orthorhombic barium scandium oxide (Ba$_2$Sc$_2$O$_5$) (Pbam, no. 55); r²SCAN; vibrational free energy F$_{vib}$ at T = 50 K 53 meV atom⁻¹; vibrational free energy F$_{vib}$ at T = 100 K 51 meV atom⁻¹; vibrational free energy F$_{vib}$ at T = 200 K 39 meV atom⁻¹; vibrational free energy F$_{vib}$ at T = 298 K 19 meV atom⁻¹; vibrational free energy F$_{vib}$ at T = 600 K -83 meV atom⁻¹; vibrational free energy F$_{vib}$ at T = 1000 K -274 meV atom⁻¹
Cs3Mg2H7 (I4/mmm); r²SCAN; energy separation between the two highest valence bands 0.19 eV
monoclinic Ag$_5$Cl$_5$F$_2$ (C2/m, no. 12); HSE; theoretical bandgap 0.0 eV
LaScO$_3$/KNbO$_3$ heterojunction, pseudomorphic on KNbO$_3$(001); a dielectric-dependent hybrid + spin-orbit coupling (remark: this method failed a lab check: barrier for electrons); ΔE$_c$ (KNbO$_3$ relative to LaScO$_3$) -3.205 eV
tetragonal NiCu$_2$Au intermetallic (I4/mmm, no. 139); r²SCAN; n(Ni 3d) per atom summed over filled states 9.0; centre of gravity of the occupied Ni 3d states with respect to the Fermi energy -1.08 eV; n(Cu 3d) per atom summed over filled states 9.8; centre of gravity of the occupied Cu 3d states with respect to the Fermi energy -2.57 eV; n(Au 5d) per atom summed over filled states 9.7; centre of gravity of the occupied Au 5d states with respect to the Fermi energy -5.07 eV
Ti2PBi (P63/mmc), Te substituting for P, 1 in 8; r²SCAN; lattice parameter a 3.721 Å; unit cell dimension c 12.84 Å; mean dopant–neighbour distance over the 6 closest atoms 2.699 Å; change in average atomic volume 2.382 %
hexagonal calcium zinc germanide (CaZnGe) (P$\bar{6}$m2, no. 187); r²SCAN; wavelength of the reflectance dip 740 nm; minimum reflectance of the dip 40 %
Ba6BiSe2Br3 (C2/m); r²SCAN+rVV10; n(Se 4p) per atom summed over filled states 5.4; centre of gravity of the occupied Se 4p states with respect to the Fermi energy -3.87 eV; n(Br 4p) per atom summed over filled states 5.8; centre of gravity of the occupied Br 4p states with respect to the Fermi energy -6.18 eV
CuNi3Sn2S8 (Imm2); HSE; theoretical energy gap for one spin direction 1.41 eV
monoclinic sodium cadmium oxide (Na$_2$Cd$_3$O$_4$) (C2/m, no. 12); r²SCAN; volume 14 A^3/atom
hexagonal vanadium tungsten nitride (VW$_2$N$_3$) (P$\bar{6}$2c, no. 190); GGA-PBEsol (remark: doubtful: the cell and its end members may not have kept one structure); alloy formation enthalpy from the P$\bar{6}$m2 parent compounds WN and VN -80.96 meV atom⁻¹
LaPtP (P-6m2); r²SCAN; density of states at the Fermi level with spin-orbit coupling 0.39 per eV per atom; atomization energy per atom with SOC 5.66 eV per atom